Calculated properties

Q: What does DFT (PBEsol) give for CsAg₅Te₃ (P4₂/mnm, tetragonal)?
A: The unit cell volume is 943.6 Å³ and the number of formula units Z is 4.

Task: estimate the DFT (PBEsol) result for RbNa₂Bi (Fm3̄m, cubic).
Answer: cell volume (Z = 4) 506.4 Å³

Task: estimate the PBEsol+U result for Hf₃ZrO₈ (P4̄2m, tetragonal).
Answer: unit cell volume (12 atoms) 130.3 Å³

Task: estimate the DFT (PBEsol) result for Ti₂Ga₃ (Cmcm, orthorhombic).
Answer: unit cell volume 310.4 Å³, number of formula units Z 4 and volume per atom 15.52 Å³

Task: estimate the DFT (r2SCAN) result for Sr₃Au₂O₄ (Pmmn, orthorhombic).
Answer: unit cell volume 324.5 Å³ and number of formula units Z 2

Q: What does r2SCANh give for Sn2SiSe4 (Pc)?
A: The cell volume V (Z = 2) is 443.4 Å³.

Q: What does PET-MAD-S 1.6+D3(BJ) (machine-learned potential) give for Cd₃ZnS₄ (R3m, rhombohedral)?
A: The unit-cell volume (hexagonal axes) is 563.7 Å³ and the number of atoms in the cell is 24.

Task: estimate the DFT (LDA) result for face-centered cubic Hf.
Answer: cell volume V 82.68 Å³, number of atoms in the cell 4 and volume per atom 20.67 Å³

Q: What does r2SCAN+SOC give for V2Ir3Zn (P4/mmm)?
A: The cell volume V (6 atoms) is 82.09 Å³.

Q: What does EAM (force field) give for MoAl3 (I4/mmm) (remark: doubtful: it relaxed to a cell whose proportions differ from the given one's by over 8%)?
A: The volume of the conventional unit cell (8 atoms) is 136.1 Å³.

Q: What does DFT (PBE) give for Sn₂GeSiO₈ (I4̄, tetragonal)?
A: The cell volume is 251.4 Å³ and the number of atoms in the cell is 24.

Task: estimate the DFT (r2SCAN) result for Y₄B₃ (Cmcm, orthorhombic).
Answer: conventional cell volume 572.6 Å³ and number of atoms in the cell 28

Task: estimate the DFT (PBEsol) result for In₆GaAs₂PSb₄ (Cm, monoclinic).
Answer: unit cell volume (28 atoms) 849.9 Å³ and volume per atom 30.35 Å³

Task: estimate the DFT (PBEsol) result for SnGe₆SeS₄Te₂ (Imm2, orthorhombic).
Answer: volume of the unit cell (28 atoms) 637.2 Å³

Q: What does hybrid DFT (HSE06) give for MgHgS₂ (R3̄m, rhombohedral)?
A: The volume of the conventional unit cell (hexagonal axes) is 292.1 Å³ and the number of atoms in the cell is 12.

Q: What does MACE-MPA-0 (machine-learned potential) give for Fe₃Al₄ (I4/mmm, tetragonal)?
A: The unit cell volume (14 atoms) is 177.3 Å³ and the volume per atom is 12.66 Å³.

Q: What does DFT (PBE) give for CaZnC2O6 (R-3)?
A: The volume of the conventional unit cell (hexagonal axes, Z = 3) is 334.5 Å³.

Q: What does DFT (r2SCAN) give for Sn₂ClF₃ (P2₁3, cubic)?
A: The volume of the unit cell (Z = 4) is 479.5 Å³.

Task: estimate the DFT (LDA) result for CuHg(SeO₃)₂ (P2₁/c, monoclinic).
Answer: cell volume (40 atoms) 549.2 Å³

Task: estimate the PET-OMat-S (machine-learned potential) result for TaVIr10 (Imm2).
Answer: unit cell volume (Z = 2) 351.1 Å³

Q: What does DFT (PBEsol) give for InGe (F-43m)?
A: The unit-cell volume (8 atoms) is 228.9 Å³ and the volume per atom is 28.61 Å³.

Q: What does hybrid DFT (HSE06) give for Sn2P2Se6 (P21/c)?
A: The cell volume V is 540.0 Å³ and the number of formula units Z is 2.

Q: What does DFT (r2SCAN) give for Sr₂PtZn (Amm2, orthorhombic)?
A: The cell volume is 228.5 Å³, the number of atoms in the cell is 8 and the volume per atom is 28.57 Å³.

Q: What does DFT (PBE) give for TmPd5In4 (R-3m)?
A: The conventional cell volume (hexagonal axes) is 554.4 Å³, the number of atoms in the cell is 30 and the volume per atom is 18.48 Å³.